{"formula": "orthorhombic Cs2BaEuCl6", "sg": "Cmc2_1", "xc": "PBE", "total spin moment [μB per formula unit]": 7.0}
{"formula": "CuZnP2O7", "sg": "C2/c", "xc": "B1WC", "remark": "another spin order may be lower", "total spin moment [μB per formula unit]": 1.00}
{"formula": "cubic Sc2RuIr", "sg": "Fm-3m", "xc": "r2SCAN", "total spin moment [μB per formula unit]": 0.00}
{"formula": "NiAl2ZrN4", "sg": "C2/m", "xc": "r2SCAN", "total spin moment [μB per formula unit]": 0.00}